crystal  symmetry  case  theory  remark  result
intermetallic Fe3Ni2  Pmna  -  PBEsol+DMFT  -  largest lasting magnetic moment of any d shell in the paramagnetic regime 2.022 Bohr magnetons; largest instantaneous d-shell moment m_inst 2.453 Bohr magnetons
Al3GaHg2Se4Te4  C2  -  PBEsol  -  ΔH_f -0.47 eV/atom
alpha-Al2O3  -  zinc substitutional on aluminum adjacent to a lanthanum substitutional on aluminum  r²SCAN  the host may rearrange around La_Al–Zn_Al(+2)  complex binding energy ((La(Al)–Zn(Al)) (q = +2) formed from La(Al) (q = +1) + Zn(Al) (q = +1), isolated defects minus complex) 0.00 eV
intermetallic Pt5GaBi  P4/mmm  -  r²SCAN  -  minimum platinum–gallium bond distance d_min 2.74 Å; d_NN(Pt–Pt) 2.74 Å; minimum platinum–bismuth bond distance d_min 2.81 Å